Calculated properties

At the r²SCAN level, BaSrAg₂Se₂F₂ (P4mm, No. 99) shows a Fröhlich polaron constant α of conduction electrons of 1.72, a conduction-band polaron binding energy of 45 meV, a polaron mass for electrons of 0.44 mₑ, a hole polaron coupling constant (Froehlich alpha) of 3.43 and an Eb (hole polaron) of 94 meV.

At the r2SCAN+rVV10 and r2SCAN level, ZnIn₂TeS₃ (P1, No. 1) shows a Fröhlich polaron constant α of conduction electrons of 0.501, a conduction-band polaron binding energy of 16 meV, a polaron mass for electrons of 0.20 mₑ, a hole polaron coupling constant (Froehlich alpha) of 0.915, an Eb (hole polaron) of 29 meV and an effective LO phonon energy ħω_LO of 32 meV.

At the r²SCAN level, DyVO4 (I41/amd) shows a Fröhlich polaron constant α of conduction electrons of 2.69, a conduction-band polaron binding energy of 172 meV, a polaron mass for electrons of 2.0 mₑ, a hole polaron coupling constant (Froehlich alpha) of 5.68 and an effective LO phonon energy ħω_LO of 62 meV.

According to r²SCAN, Suzuki phase Li₆MgBr₈ has a Fröhlich polaron constant α of conduction electrons of 2.54, a conduction-band polaron binding energy of 104 meV, a polaron mass for electrons of 0.58 mₑ, a hole polaron coupling constant (Froehlich alpha) of 6.81 and an effective LO phonon energy ħω_LO of 39 meV.

According to r²SCAN, Tl₂TiGe₃O₉ (P6₃/m, No. 176) has a Fröhlich polaron constant α of conduction electrons of 4.05, a conduction-band polaron binding energy of 180 meV, a polaron mass for electrons of 2.7 mₑ, a hole polaron coupling constant (Froehlich alpha) of 4.27, an Eb (hole polaron) of 195 meV and a polaronic hole mass of 3.9 mₑ.

According to r2SCAN+rVV10 and r2SCAN, NaCHN₄·H₂O (Pmma, No. 51) has a Fröhlich polaron constant α of conduction electrons of 5.33, a conduction-band polaron binding energy of 226 meV, a hole polaron coupling constant (Froehlich alpha) of 5.23, an Eb (hole polaron) of 229 meV and an effective LO phonon energy ħω_LO of 38 meV.

At the r2SCAN+rVV10 and r2SCAN level, KNdTe4 (P4/nbm) shows a Fröhlich polaron constant α of conduction electrons of 0.776, a conduction-band polaron binding energy of 14 meV, a polaron mass for electrons of 0.66 mₑ, a hole polaron coupling constant (Froehlich alpha) of 0.652, an Eb (hole polaron) of 12 meV and a polaronic hole mass of 0.43 mₑ.

At the r²SCAN level, Ca₄Al₂Si₂O₁₁ (C2, No. 5) shows a Fröhlich polaron constant α of conduction electrons of 2.58, a conduction-band polaron binding energy of 183 meV, a polaron mass for electrons of 0.87 mₑ and an effective LO phonon energy ħω_LO of 68 meV.

At the r2SCAN+rVV10 and r2SCAN level, Ga₂Se₅ (I4/m, No. 87) shows a Fröhlich polaron constant α of conduction electrons of 0.686, a conduction-band polaron binding energy of 17 meV, a polaron mass for electrons of 0.26 mₑ and an effective LO phonon energy ħω_LO of 24 meV.

At the r²SCAN level, Rb3Al2(PO4)3 (Cmc21) shows a Fröhlich polaron constant α of conduction electrons of 3.89, a conduction-band polaron binding energy of 169 meV, a polaron mass for electrons of 1.3 mₑ and an effective LO phonon energy ħω_LO of 41 meV.

At the r2SCAN+rVV10 and r2SCAN level, AgGaSnS₄ (I4̄, No. 82) shows a Fröhlich polaron constant α of conduction electrons of 0.584, a conduction-band polaron binding energy of 18 meV, a polaron mass for electrons of 0.28 mₑ and an effective LO phonon energy ħω_LO of 31 meV.

According to r²SCAN, Ti₃O₃N₂ (Cmcm, No. 63) has a Fröhlich polaron constant α of conduction electrons of 1.56, a conduction-band polaron binding energy of 142 meV, a polaron mass for electrons of 1.6 mₑ, a hole polaron coupling constant (Froehlich alpha) of 1.26, an Eb (hole polaron) of 115 meV and a polaronic hole mass of 1.2 mₑ.